First-principles data

r²SCAN+rVV10 predicts that HgC4N3H5Cl2 [P21/m] has an energy above hull (E_hull) of 184 meV/atom, a cohesive energy (E_coh) of 4.27 eV per atom, a density of 3.37 g/cm3 and a formation energy E_f calculated with spin–orbit coupling (SOC) of -0.246 eV per atom.

r²SCAN+rVV10 gives CuSeTe2TlZr [Cmcm, orthorhombic] an energy above hull (E_hull) of 0.0 meV/atom, a cohesive energy (E_coh) of 4.16 eV per atom, a density of 7.36 g/cm3 and a formation energy E_f calculated with spin–orbit coupling (SOC) of -0.768 eV per atom.

r²SCAN+U gives Cl2Ni7O18Te6 [R-3, rhombohedral] an energy above hull (E_hull) of 0.0 meV/atom, a density of 5.22 g/cm3 and a formation energy E_f calculated with spin–orbit coupling (SOC) of -1.202 eV per atom.

r²SCAN+rVV10 predicts that Cs3Y2I9 [P63/mmc] has an energy above hull (E_hull) of 1 meV/atom, a cohesive energy (E_coh) of 3.45 eV per atom, a density of 4.48 g/cm3 and a formation energy E_f calculated with spin–orbit coupling (SOC) of -1.713 eV per atom.

r²SCAN+U predicts that the rubidium actinium plutonium oxide Rb4Ac3PuO8 [R-3m, rhombohedral] has an energy above hull (E_hull) of 8 meV/atom and a density of 7.00 g/cm3.

r2SCAN predicts that the calcium cadmium neptunium oxide Ca2CdNpO6 [R3, rhombohedral] has an energy above hull (E_hull) of 30 meV/atom, a cohesive energy (E_coh) of 5.53 eV per atom, a density of 6.12 g/cm3 and a formation energy E_f calculated with spin–orbit coupling (SOC) of -2.892 eV per atom.

r²SCAN+rVV10 gives C9H13Ga [P-1, triclinic] an energy above hull (E_hull) of 127 meV/atom, a cohesive energy (E_coh) of 4.52 eV per atom and a density of 1.51 g/cm3.

r²SCAN+rVV10 predicts that C10H10AgF6N4PS [P2_12_12, orthorhombic] has an energy above hull (E_hull) of 210 meV/atom, a cohesive energy (E_coh) of 4.71 eV per atom and a density of 2.30 g/cm3.

r²SCAN+rVV10 gives Be2(BO3)(OH)·H2O [Cc] an energy above hull (E_hull) of 0.0 meV/atom, a cohesive energy (E_coh) of 5.37 eV per atom and a density of 2.09 g/cm3. In experiments on Be2(BO3)(OH)(H2O) (berborite), the density is 2.05 g/cm³.

r2SCAN gives the strontium zinc ruthenium oxide Sr6ZnRu2O12 [C2/m, monoclinic] an energy above hull (E_hull) of 0.0 meV/atom, a cohesive energy (E_coh) of 5.21 eV per atom and a density of 5.63 g/cm3.

r²SCAN+rVV10 gives K8HI4Cl3 [R-3m] an energy above hull (E_hull) of 31 meV/atom, a cohesive energy (E_coh) of 2.93 eV per atom, a density of 2.71 g/cm3 and a formation energy E_f calculated with spin–orbit coupling (SOC) of -1.705 eV per atom.

r²SCAN+rVV10 predicts that H3S2Tl [P-1, triclinic] has an energy above hull (E_hull) of 29 meV/atom, a cohesive energy (E_coh) of 2.80 eV per atom, a density of 4.14 g/cm3 and a formation energy E_f calculated with spin–orbit coupling (SOC) of -0.186 eV per atom.

r²SCAN+U predicts that Tl2VF5 [C2/c] has an energy above hull (E_hull) of 0.0 meV/atom, a density of 6.83 g/cm3 and a formation energy E_f calculated with spin–orbit coupling (SOC) of -2.565 eV per atom.

r2SCAN predicts that DyTmO2(OH)2 [Pm] (remark: 4f levels left out) has an energy above hull (E_hull) of 1 meV/atom and a density of 7.73 g/cm3.

r²SCAN+rVV10 predicts that the strontium silver arsenide Sr2AgAs [Fm-3m, cubic] has an energy above hull (E_hull) of 122 meV/atom, a cohesive energy (E_coh) of 3.35 eV per atom and a density of 5.40 g/cm3.

r2SCAN gives MgSnO3 (magnesium metastannate) [R3c, rhombohedral] an energy above hull (E_hull) of 6 meV/atom, a cohesive energy (E_coh) of 5.01 eV per atom, a density of 5.70 g/cm3 and a formation energy E_f calculated with spin–orbit coupling (SOC) of -2.308 eV per atom.

r2SCAN predicts that double perovskite CdO6Sr2W [P2_1/c, monoclinic] has an energy above hull (E_hull) of 0.0 meV/atom, a cohesive energy (E_coh) of 5.60 eV per atom, a density of 6.90 g/cm3 and a formation energy E_f calculated with spin–orbit coupling (SOC) of -2.628 eV per atom.

r²SCAN+rVV10 gives the barium copper neptunium selenide BaCuNpSe3 [P2_1/m, monoclinic] an energy above hull (E_hull) of 0.0 meV/atom, a cohesive energy (E_coh) of 4.93 eV per atom, a density of 7.04 g/cm3 and a formation energy E_f calculated with spin–orbit coupling (SOC) of -1.660 eV per atom.

r²SCAN+rVV10 predicts that the thallium uranium neptunium sulfide Tl3UNp2S6 [C2/m, monoclinic] has an energy above hull (E_hull) of 41 meV/atom, a cohesive energy (E_coh) of 4.88 eV per atom and a density of 7.75 g/cm3.

r²SCAN+U predicts that the actinium scandium plutonium oxide AcScPuO6 [P-31c, trigonal] has an energy above hull (E_hull) of 65 meV/atom and a density of 7.21 g/cm3.

r²SCAN+U gives Li3Ni2SbO6 [C2/m] an energy above hull (E_hull) of 0.0 meV/atom, a density of 5.27 g/cm3 and a formation energy E_f calculated with spin–orbit coupling (SOC) of -1.833 eV per atom.

r²SCAN+rVV10 gives Cs3CeBi2Se6 [C2/m] an energy above hull (E_hull) of 0.0 meV/atom, a cohesive energy (E_coh) of 3.62 eV per atom, a density of 5.82 g/cm3 and a formation energy E_f calculated with spin–orbit coupling (SOC) of -1.245 eV per atom.

r²SCAN+rVV10 predicts that Rb3Tl2InCl6 [C2/m] has an energy above hull (E_hull) of 53 meV/atom, a cohesive energy (E_coh) of 3.15 eV per atom, a density of 4.09 g/cm3 and a formation energy E_f calculated with spin–orbit coupling (SOC) of -1.647 eV per atom.

r2SCAN gives the strontium cobalt nitride Sr2CoN2 [I4/mmm, tetragonal] an energy above hull (E_hull) of 0.0 meV/atom, a cohesive energy (E_coh) of 4.26 eV per atom and a density of 4.70 g/cm3.